With r2SCAN, we obtain for ScCoZn11 (C2/m) a cell volume of 373.1 Å³ and a number of formula units Z of 2.

With r2SCAN, we obtain for hexagonal BaZnOTe (P6_3mc, no. 186) a cell volume of 207.2 Å³ and a number of atoms in the cell of 8.